Simulation summary

compound, symmetry, theory, result
tetragonal Ca2Pt3Al4Ge, No. 115, DFT-r2SCAN, formation energy relative to the convex hull 89 meV per atom; energy of cohesion 4.87 eV atom⁻¹; total DOS at the Fermi energy 0.42 per eV per atom; band value of the electronic specific heat coefficient 9.9 mJ/(mol K²); density 7.43 g/cm^3; formation energy with SOC -0.907 eV atom⁻¹
tetragonal Mg2AgGa7, No. 115, DFT-r2SCAN, formation energy relative to the convex hull 78 meV per atom; energy of cohesion 2.64 eV atom⁻¹; total DOS at the Fermi energy 0.25 per eV per atom; band value of the electronic specific heat coefficient 5.9 mJ/(mol K²); density 5.65 g/cm^3
rhombohedral ZrTi4Se8, No. 166, DFT-r2SCAN, formation energy relative to the convex hull 33 meV per atom; energy of cohesion 4.81 eV atom⁻¹; total DOS at the Fermi energy 0.49 per eV per atom; band value of the electronic specific heat coefficient 14.9 mJ/(mol K²); density 5.34 g/cm^3
tetragonal LaNiPdGe2, No. 119, DFT-r2SCAN, formation energy relative to the convex hull 51 meV per atom; energy of cohesion 4.85 eV atom⁻¹; total DOS at the Fermi energy 0.63 per eV per atom; band value of the electronic specific heat coefficient 7.45 mJ/(mol K²); density 8.08 g/cm^3
monoclinic Ba2Mg2Ga, No. 15, DFT-r2SCAN, formation energy relative to the convex hull 46 meV per atom; energy of cohesion 2.28 eV atom⁻¹; total DOS at the Fermi energy 0.55 per eV per atom; band value of the electronic specific heat coefficient 6.50 mJ/(mol K²); density 3.80 g/cm^3
La4RhTe3, P2/c, r2SCAN+rVV10, formation energy relative to the convex hull 31 meV per atom; energy of cohesion 5.33 eV atom⁻¹; total DOS at the Fermi energy 0.58 per eV per atom; band value of the electronic specific heat coefficient 10.88 mJ/(mol K²); density 6.62 g/cm^3; formation energy with SOC -1.540 eV atom⁻¹
tetragonal TiCoNiGe, No. 119, DFT-r2SCAN, formation energy relative to the convex hull 109 meV per atom; energy of cohesion 4.94 eV atom⁻¹; total DOS at the Fermi energy 0.37 per eV per atom; band value of the electronic specific heat coefficient 3.48 mJ/(mol K²); density 8.00 g/cm^3
orthorhombic Sc3Zr2Zn3, No. 71, DFT-r2SCAN, formation energy relative to the convex hull 35 meV per atom; energy of cohesion 3.76 eV atom⁻¹; total DOS at the Fermi energy 0.67 per eV per atom; band value of the electronic specific heat coefficient 12.56 mJ/(mol K²); density 5.38 g/cm^3
YScPtGa, Amm2, DFT-r2SCAN, formation energy relative to the convex hull 72 meV per atom; energy of cohesion 5.14 eV atom⁻¹; total DOS at the Fermi energy 0.69 per eV per atom; band value of the electronic specific heat coefficient 6.52 mJ/(mol K²); density 7.91 g/cm^3; formation energy with SOC -0.970 eV atom⁻¹
monoclinic ordered Rb1.5K0.5O3, No. 15, DFT-r2SCAN, formation energy relative to the convex hull 33 meV per atom; energy of cohesion 3.01 eV atom⁻¹; total DOS at the Fermi energy 0.56 per eV per atom; band value of the electronic specific heat coefficient 6.55 mJ/(mol K²); density 3.35 g/cm^3
trigonal Ba2Sr7, No. 162, DFT-r2SCAN, formation energy relative to the convex hull 7 meV per atom; energy of cohesion 1.85 eV atom⁻¹; total DOS at the Fermi energy 1.01 per eV per atom; band value of the electronic specific heat coefficient 21.42 mJ/(mol K²); density 2.77 g/cm^3
orthorhombic V2WGe6, No. 21, DFT-r2SCAN, formation energy relative to the convex hull 114 meV per atom; energy of cohesion 4.55 eV atom⁻¹; total DOS at the Fermi energy 0.25 per eV per atom; band value of the electronic specific heat coefficient 5.22 mJ/(mol K²); density 9.03 g/cm^3; formation energy with SOC -0.028 eV atom⁻¹
monoclinic InSn3Se6, No. 11, r2SCAN+rVV10, formation energy relative to the convex hull 99 meV per atom; energy of cohesion 3.34 eV atom⁻¹; total DOS at the Fermi energy 0.11 per eV per atom; band value of the electronic specific heat coefficient 2.6 mJ/(mol K²); density 5.82 g/cm^3; formation energy with SOC -0.408 eV atom⁻¹
hexagonal NbMnB4, No. 191, DFT-r2SCAN, formation energy relative to the convex hull 32 meV per atom; energy of cohesion 6.28 eV atom⁻¹; total DOS at the Fermi energy 0.28 per eV per atom; band value of the electronic specific heat coefficient 3.96 mJ/(mol K²); density 6.16 g/cm^3
orthorhombic WCr5, No. 65, DFT-r2SCAN, formation energy relative to the convex hull 101 meV per atom; energy of cohesion 4.13 eV atom⁻¹; total DOS at the Fermi energy 0.18 per eV per atom; band value of the electronic specific heat coefficient 2.52 mJ/(mol K²); density 9.27 g/cm^3; formation energy with SOC 0.105 eV atom⁻¹
Y3Pd4Ga2, C2/m, DFT-r2SCAN, formation energy relative to the convex hull 43 meV per atom; energy of cohesion 4.72 eV atom⁻¹; total DOS at the Fermi energy 0.65 per eV per atom; band value of the electronic specific heat coefficient 13.86 mJ/(mol K²); density 7.70 g/cm^3
orthorhombic Sr3Pd4Ge4, No. 71, DFT-r2SCAN, formation energy relative to the convex hull 0.0 meV per atom; energy of cohesion 4.16 eV atom⁻¹; total DOS at the Fermi energy 0.44 per eV per atom; band value of the electronic specific heat coefficient 11.3 mJ/(mol K²); density 6.71 g/cm^3
orthorhombic TiTaMo6, No. 38, DFT-r2SCAN, formation energy relative to the convex hull 34 meV per atom; energy of cohesion 5.92 eV atom⁻¹; total DOS at the Fermi energy 0.55 per eV per atom; band value of the electronic specific heat coefficient 10.32 mJ/(mol K²); density 10.53 g/cm^3; formation energy with SOC -0.121 eV atom⁻¹
tetragonal Sc2ZrCu, No. 123, DFT-r2SCAN, formation energy relative to the convex hull 52 meV per atom; energy of cohesion 4.52 eV atom⁻¹; total DOS at the Fermi energy 0.94 per eV per atom; band value of the electronic specific heat coefficient 8.88 mJ/(mol K²); density 4.98 g/cm^3
orthorhombic W2Co5Rh, No. 38, DFT-r2SCAN, formation energy relative to the convex hull 96 meV per atom; energy of cohesion 5.58 eV atom⁻¹; total DOS at the Fermi energy 0.58 per eV per atom; band value of the electronic specific heat coefficient 10.96 mJ/(mol K²); density 13.21 g/cm^3; formation energy with SOC 0.053 eV atom⁻¹
rhombohedral K2LiZn3F12, No. 166, DFT-r2SCAN, formation energy relative to the convex hull 57 meV per atom; energy of cohesion 3.34 eV atom⁻¹; total DOS at the Fermi energy 0.16 per eV per atom; band value of the electronic specific heat coefficient 6.7 mJ/(mol K²); density 3.32 g/cm^3
MgHfPdZn, F-43m, DFT-r2SCAN, formation energy relative to the convex hull 31 meV per atom; energy of cohesion 3.87 eV atom⁻¹; total DOS at the Fermi energy 0.48 per eV per atom; band value of the electronic specific heat coefficient 4.52 mJ/(mol K²); density 9.16 g/cm^3; formation energy with SOC -0.456 eV atom⁻¹
orthorhombic MgZrIn2, No. 65, DFT-r2SCAN, formation energy relative to the convex hull 71 meV per atom; energy of cohesion 3.35 eV atom⁻¹; total DOS at the Fermi energy 0.37 per eV per atom; band value of the electronic specific heat coefficient 3.52 mJ/(mol K²); density 6.52 g/cm^3
monoclinic LaRhGeSi, No. 11, DFT-r2SCAN, formation energy relative to the convex hull 0.0 meV per atom; energy of cohesion 5.48 eV atom⁻¹; total DOS at the Fermi energy 0.51 per eV per atom; band value of the electronic specific heat coefficient 4.80 mJ/(mol K²); density 7.18 g/cm^3